Simulation summary

WSeS [C2/m] was studied in SevenNet-0+D3(BJ) (machine-learned potential), where its cell volume V equals 451.7 Å³ and its number of formula units Z equals 8.

Fe2NiO4 [#74] was studied in r2SCAN, where its volume of the conventional unit cell (Z = 8) equals 577.9 Å³.

MgBa5 [#12] was studied in HISS, where its unit cell volume equals 718.4 Å³ and its number of formula units Z equals 2.

LuSiBO5 [#14] was studied in r2SCAN, where its volume of the conventional unit cell (Z = 4) equals 329.0 Å³.

Within EAM (force field), Al2CuAg2 [#71] (remark: doubtful: it relaxed to a cell whose proportions differ from the given one's by over 8%) is found to have a unit-cell volume (Z = 2) of 159.1 Å³.

Within r2SCAN+U, NbCuO3 [#12] is found to have a volume of the conventional unit cell of 550.0 Å³ and a number of formula units Z of 8.

Ga2AuCoLa [#129] was studied in PBEsol, where its conventional cell volume equals 184.3 Å³ and its number of formula units Z equals 2.

Within PBE+D3(BJ), MoSSe [#187] is found to have a volume of the conventional unit cell of 110.7 Å³ and a number of formula units Z of 2.

Pb5Se4Te [#160] was studied in r2SCAN, where its volume of the conventional unit cell (hexagonal axes, 30 atoms) equals 1011 Å³.

In6Se5S [#8] was studied in MACE-MPA-0+D3(BJ) (machine-learned potential), where its volume of the conventional unit cell equals 712.3 Å³ and its number of formula units Z equals 2.

Within PET-OMAD-S (machine-learned potential), Al8YCa [#65] is found to have a unit cell volume of 401.3 Å³ and a number of atoms in the cell of 20.

Within PBEsol, simple cubic Sb is found to have a conventional cell volume of 28.75 Å³ and a number of atoms in the cell of 1.

ZnLa2Ge3Si3 [#38] was studied in revPBE, where its cell volume (18 atoms) equals 397.8 Å³ and its volume per atom equals 22.10 Å³.

Sr5In3 [I4/mcm] was studied in PBE, where its conventional cell volume equals 1281 Å³ and its number of atoms in the cell equals 32.

Fe6Sr2O11 [#1] was studied in r2SCAN+U, where its unit cell volume equals 256.9 Å³ and its number of formula units Z equals 1.

Within PET-OMat-S (machine-learned potential), Bi2MgO6 [#162] is found to have a cell volume V of 122.0 Å³ and a number of formula units Z of 1.

Within r2SCAN+rVV10, BaAsSe3 [#14] is found to have a volume of the unit cell of 575.2 Å³ and a number of formula units Z of 4.

HoSeH [#187] was studied in PBEsol (remark: not the ground state), where its cell volume V (3 atoms) equals 47.28 Å³.

rhombohedral GeTe was studied in r2SCAN, where its unit cell volume (hexagonal axes, Z = 3) equals 167.2 Å³.

Within PET-OMat-S (machine-learned potential), GaSc5Y2N8 [#123] is found to have a volume of the conventional unit cell of 195.7 Å³ and a number of formula units Z of 1.

Within r2SCAN+D3(BJ)-ATM, Ru7Ge3Si [P-6m2] is found to have a unit-cell volume of 161.3 Å³ and a number of atoms in the cell of 11.

Within r2SCAN, NbSbO4F2 [#24] is found to have a cell volume V of 579.8 Å³ and a number of atoms in the cell of 32.

Within PBEsol, KH2N [P21/m] is found to have a unit-cell volume (8 atoms) of 101.6 Å³ and a volume per atom of 12.70 Å³.

Within SevenNet-0 (machine-learned potential), NiAs-type CrTe [P63/mmc] (remark: not the ground state) is found to have a unit cell volume (4 atoms) of 93.36 Å³.